DFT-r2SCAN predicts that SrAu6Al [R-3m] (remark: metallic, and in good metals electrons carry most of the heat) has a bulk modulus divided by modulus of rigidity of 6.99, a longitudinal sound velocity of 2.98 km/s, a shear wave velocity of 1.03 km/s, a mean sound velocity vm of 1.18 km/s, a Debye temperature θD of 125 K and a minimal lattice thermal conductivity (k_min) of 0.36 W/m-K.
DFT-r2SCAN gives RbAlSiO4 [Pna2_1, no. 33] a bulk modulus divided by modulus of rigidity of 1.58, a longitudinal sound velocity of 5.32 km/s, a shear wave velocity of 3.11 km/s, a mean sound velocity vm of 3.45 km/s, a Debye temperature θD of 414 K and a minimal lattice thermal conductivity (k_min) of 1.0 W/m-K.
r²SCAN+rVV10 predicts that La3AsTe2 [C2/m] (remark: metallic, and in good metals electrons carry most of the heat) has a bulk modulus divided by modulus of rigidity of 1.88, a longitudinal sound velocity of 4.10 km/s, a shear wave velocity of 2.29 km/s, a mean sound velocity vm of 2.55 km/s, a Debye temperature θD of 238 K and a minimal lattice thermal conductivity (k_min) of 0.48 W/m-K.
DFT-r2SCAN predicts that Sc8RuSn2 [Immm] (remark: metallic, and in good metals electrons carry most of the heat) has a bulk modulus divided by modulus of rigidity of 1.80, a longitudinal sound velocity of 5.22 km/s, a shear wave velocity of 2.95 km/s, a mean sound velocity vm of 3.28 km/s, a Debye temperature θD of 347 K and a minimal lattice thermal conductivity (k_min) of 0.78 W/m-K.
DFT-r2SCAN gives VPdPt6 [P4/mmm, no. 123] (remark: metallic, and in good metals electrons carry most of the heat) a bulk modulus divided by modulus of rigidity of 2.70, a longitudinal sound velocity of 4.51 km/s, a shear wave velocity of 2.25 km/s, a mean sound velocity vm of 2.52 km/s, a Debye temperature θD of 305 K and a minimal lattice thermal conductivity (k_min) of 0.83 W/m-K.
r²SCAN+rVV10 gives ScSb3Te6 [R-3m, no. 166] a bulk modulus divided by modulus of rigidity of 1.58, a longitudinal sound velocity of 3.03 km/s, a shear wave velocity of 1.77 km/s, a mean sound velocity vm of 1.97 km/s, a Debye temperature θD of 184 K and a minimal lattice thermal conductivity (k_min) of 0.36 W/m-K.
DFT-r2SCAN gives SrAsF5 [Pbcm] a bulk modulus divided by modulus of rigidity of 1.92, a longitudinal sound velocity of 4.10 km/s, a shear wave velocity of 2.27 km/s, a mean sound velocity vm of 2.53 km/s, a Debye temperature θD of 307 K and a minimal lattice thermal conductivity (k_min) of 0.80 W/m-K.
DFT-r2SCAN gives Sc8PtAg2 [C2/m, no. 12] (remark: metallic, and in good metals electrons carry most of the heat) a bulk modulus divided by modulus of rigidity of 2.11, a longitudinal sound velocity of 4.85 km/s, a shear wave velocity of 2.61 km/s, a mean sound velocity vm of 2.92 km/s, a Debye temperature θD of 311 K and a minimal lattice thermal conductivity (k_min) of 0.72 W/m-K.